Task: estimate the DFT-HSE06 result for BaPt2Zn2 (I4/mmm).
Answer: volume 21.2 Å³ per atom

Task: estimate the r2SCAN+rVV10 result for Ta3TeBr4Cl3 (P3m1).
Answer: volume 26.2 Å³ per atom